We ran a calculation of effective masses (r²SCAN on HSE06+D3's structure, without spin-orbit coupling) on BiSI (space group Pnma, no. 62) and found that its hole mass in the lightest direction is 0.65 mₑ, its hole mass in the heaviest direction is 1.59 mₑ, its holes' distance to the next band at their edge is 0.06 eV, its electrons' least distance to the next band, among the states near their edge is 0.00 eV, its holes' least distance to the next band, among the states near their edge is 0.00 eV and its mean mass of the heavier carrier in r2SCAN is 0.93 mₑ.
We ran a calculation of effective masses (r²SCAN on HSE06's structure, without spin-orbit coupling) on zircon ThGeO₄ and found that its hole mass in the lightest direction is 0.74 mₑ, its hole mass in the heaviest direction is 18.53 mₑ, its holes' distance to the next band at their edge is 0.00 eV, its electrons' least distance to the next band, among the states near their edge is 1.17 eV and its holes' least distance to the next band, among the states near their edge is 0.00 eV.
We ran a calculation of effective masses (r²SCAN on HSE06's structure, without spin-orbit coupling) on KBeSb (potassium beryllium antimonide) (space group P4/nmm, no. 129) and found that its hole mass in the lightest direction is 0.22 mₑ, its hole mass in the heaviest direction is 23.12 mₑ, its holes' distance to the next band at their edge is 0.00 eV, its electrons' least distance to the next band, among the states near their edge is 1.11 eV, its holes' least distance to the next band, among the states near their edge is 0.00 eV and its mean mass of the heavier carrier in r2SCAN is 0.33 mₑ.
When Ba₂BiNbO₆ (barium bismuth niobium oxide) (space group R3̄, no. 148) is calculated with a calculation of effective masses (r²SCAN on HSE06's structure, without spin-orbit coupling), the hole mass in the lightest direction is 0.38 mₑ, the hole mass in the heaviest direction is 0.54 mₑ, the holes' distance to the next band at their edge is 1.99 eV, the electrons' least distance to the next band, among the states near their edge is 0.30 eV and the holes' least distance to the next band, among the states near their edge is 1.55 eV.
We ran a calculation of effective masses (r²SCAN on HSE06's structure, without spin-orbit coupling) on defect chalcopyrite HgGa₂S₄ (space group I4̄, no. 82) and found that its hole mass in the lightest direction is 1.15 mₑ, its hole mass in the heaviest direction is 1.38 mₑ, its holes' distance to the next band at their edge is 0.00 eV, its electrons' least distance to the next band, among the states near their edge is 1.89 eV and its holes' least distance to the next band, among the states near their edge is 0.00 eV.
We ran a calculation of effective masses (r²SCAN on HSE06's structure, without spin-orbit coupling) on PbZn(BO₃)₂ (space group R3̄, no. 148) and found that its hole mass in the lightest direction is 1.34 mₑ, its hole mass in the heaviest direction is 2.85 mₑ, its holes' distance to the next band at their edge is 0.66 eV, its least vertical distance from the electrons' band to the next, near its edge, in r2SCAN is 4.71 eV and its holes' least distance to the next band, among the states near their edge is 0.36 eV.
When InSeI (space group Pnma, no. 62) is calculated with a calculation of effective masses (r²SCAN on HSE06+D3's structure, without spin-orbit coupling), the hole mass in the lightest direction is 0.39 mₑ, the hole mass in the heaviest direction is 34.3 mₑ, the holes' distance to the next band at their edge is 0.02 eV, the electrons' least distance to the next band, among the states near their edge is 0.39 eV and the holes' least distance to the next band, among the states near their edge is 0.00 eV.
We ran a calculation of effective masses (r²SCAN on HSE06's structure, without spin-orbit coupling) on inverse spinel MgIn₂O₄ (space group Imma, no. 74) and found that its hole mass in the lightest direction is 2.00 mₑ, its hole mass in the heaviest direction is 4.42 mₑ, its holes' distance to the next band at their edge is 0.05 eV, its electrons' least distance to the next band, among the states near their edge is 3.02 eV and its holes' least distance to the next band, among the states near their edge is 0.00 eV.
We ran a calculation of effective masses (r²SCAN on HSE06's structure, without spin-orbit coupling) on InSiS (space group R3̄m, no. 166) and found that its hole mass in the lightest direction is 0.26 mₑ, its hole mass in the heaviest direction is 3.43 mₑ, its holes' distance to the next band at their edge is 0.40 eV, its electrons' least distance to the next band, among the states near their edge is 1.07 eV, its holes' least distance to the next band, among the states near their edge is 0.30 eV and its distance from the electrons' edge to the other spin's is 0.00 eV.